r²SCAN with spin–orbit coupling predicts that potassium magnesium molybdenum chloride (KMgMoCl6) (#163) has a local orbital moment on Mo for spin quantisation along the c axis of -0.055 μ_B and a Mo orbital magnetic moment (spin quantization axis along [1 −1 0]) of -0.056 μ_B.